With GGA-PBEsol, we obtain for Cs3KAu4 (space group Pm-3m) a unit-cell volume (8 atoms) of 346.3 Å³ and a volume per atom of 43.29 Å³.
Calculations on Mo2SSe3 (space group Cm) with rev-vdW-DF2 yield a unit cell volume of 237.7 Å³ and a number of formula units Z of 2.
Calculations on RbSiHF6 (space group P1) with r²SCAN yield a volume of the conventional unit cell of 120.7 Å³ and a number of atoms in the cell of 9.
Calculations on Ru4RhNi3 (space group Imm2) with PET-OMat-S (machine-learned potential) yield a unit cell volume (16 atoms) of 205.5 Å³.
With GGA-PBE, we obtain for LaNi2As2 (space group P4/nmm) a volume of the conventional unit cell of 173.0 Å³, a number of formula units Z of 2 and a volume per atom of 17.30 Å³.
Calculations on ScAl2 (space group I4_1/amd) with LDA yield a conventional cell volume (Z = 8) of 413.5 Å³ and a volume per atom of 17.23 Å³.
Calculations on lanthanum lutetium oxide (space group P3m1) with PET-OMat-S (machine-learned potential) yield a cell volume V (Z = 1) of 73.52 Å³.
With GGA-PBE, we obtain for DyNi12B6 (space group R-3m) a unit cell volume (hexagonal axes) of 571.7 Å³, a number of formula units Z of 3 and a volume per atom of 10.03 Å³.
Calculations on MoCoAl10 (space group R-3) with EAM (force field) (remark: doubtful: it relaxed to a cell whose proportions differ from the given one's by over 8%) yield a volume of the conventional unit cell (hexagonal axes, 36 atoms) of 588.2 Å³.
With GGA-PBEsol, we obtain for Ag4Hg2Sn2SeS3Te4 (space group Cm) a unit cell volume of 915.4 Å³ and a number of formula units Z of 2.
With GGA-PBE, we obtain for TlBaI3 (space group R3c) a cell volume V (hexagonal axes) of 1605 Å³ and a number of formula units Z of 6.
With PET-MAD-S 1.6 (machine-learned potential), we obtain for SrAgPb (space group P-62m) (remark: doubtful: it relaxed to a cell whose proportions differ from the given one's by over 8%) a unit cell volume (9 atoms) of 258.0 Å³.